Calculated properties

Sr₂Mg₅Ga₃ in Cmc2₁ was studied in r²SCAN, where its states at the Fermi level per eV per atom of its element (Sr 4d) equals 0.53, its states at the Fermi level per eV per atom of its element (Ga 4s) equals 0.020 and its states at the Fermi level per eV per atom of its element (Ga 4p) equals 0.77.

Y₈SnBi₅ in I-4 was studied in r²SCAN+rVV10, where its states at the Fermi level per eV per atom of its element (Y 4d) equals 0.60, its states at the Fermi level per eV per atom of its element (Sn 5s) equals 0.005, its states at the Fermi level per eV per atom of its element (Sn 5p) equals 0.15, its states at the Fermi level per eV per atom of its element (Bi 6s) equals 0.004 and its states at the Fermi level per eV per atom of its element (Bi 6p) equals 0.11.